DFT results

Calculations on orthorhombic K$_{2}$CoS$_{2}$ in Ibam with r2SCAN+rVV10 and HSE06 yield a static k value of 6.9.
Calculations on orthorhombic silver sulphide in P2$_{1}$2$_{1}$2$_{1}$ with r²SCAN yield an opaque-surface solar absorptance α$_{sol}$ of 67 %, a daylight transmittance of a 10 nm film of 44 %, a hyperbolic bandwidth of 0.00 eV and an average interband dielectric loss factor ε″ over the 800–2500 nm band of 3.3.
Calculations on a neutral native selenium interstitial ($\mathrm{Se_{i}}$) in monoclinic ordered CdSe$_{0.875}$Te$_{0.125}$ in Pm (32-atom supercell, elemental reference states) with r²SCAN yield a defect formation enthalpy ΔH$_{f}$ of 1.39 eV.
Calculations on arsenic(0001) (R-3m) covered by YRh$_{2}$(100) (Fd-3m) with r2SCAN+rVV10 yield a W$_{sep}$ of 2.72 J m⁻², a d$_{min}$ (film–substrate) of 2.32 Å and a contact potential difference (CPD) of -0.659 eV.
With r²SCAN, we obtain for monoclinic YIrAl$_{11}$ in C2/m (remark: metallic, and in good metals electrons carry most of the heat) a ratio of bulk modulus to shear modulus of 2.37, a longitudinal sound velocity of 6.03 km s⁻¹, a transverse wave speed c$_{T}$ of 3.13 km s⁻¹, a mean sound velocity v$_{m}$ of 3.51 km s⁻¹, a Debye temperature T$_{D}$ of 409 K and a lower limit of lattice thermal conductivity of 1.0 W/m-K.
Calculations on hexagonal LaNb$_{6}$Sn$_{6}$ in P6/mmm with r²SCAN yield an average interband dielectric loss factor ε″ over the 800–2500 nm band of 42.
Calculations on hexagonal Y$_{6}$FeTe$_{2}$ in P-62m with r2SCAN+rVV10 yield a shear modulus of elasticity of 30.7 GPa, a tensile modulus of 78.5 GPa, a negative ratio of transverse to axial strain of 0.28, a mass per unit volume of 5.78 g/cm³, a bulk modulus of 58.2 GPa and a universal anisotropy factor A$_{U}$ of 0.99.
With r²SCAN, we obtain for the (10-11) face of rhombohedral Hf$_{2}$Te$_{3}$ in R-3 a work function Φ of 4.11 eV.